Computed values

Q: What does r2SCAN+rVV10 give for InS [C2/m] (at 300 K)?
A: The v$_{median}$ of heat carriers along the axis of smallest κ is 1.1 km/s and the κ-weighted median phonon lifetime for transport along the least conductive direction is 16 ps.

Q: What does r2SCAN+rVV10 give for bismuth diselenide [C2/m] (at 600 K)?
A: The v$_{median}$ of heat carriers along the axis of smallest κ is 1.1 km/s and the κ-weighted median phonon lifetime for transport along the least conductive direction is 8.2 ps.